DFT results

Crystal & Space group & Method & Result \\
\hline
cubic chromium (Cr) & Fm$\bar{3}$m & r2SCAN+rVV10 & cell volume (4 atoms) 45.82 Å³ \\
spinel CuCrTiS$_4$ & Imma & r²SCAN & cell volume (Z = 4) 490.3 Å³ \\
Mo3Hg & Pm-3n & HSE & cell volume (Z = 2) 129.4 Å³; volume per atom 16.17 Å³ \\
RuNbO4 & I-4m2 & MACE-MPA-0 (machine-learned potential) & cell volume 150.8 Å³; number of atoms in the cell 12; volume per atom 12.56 Å³ \\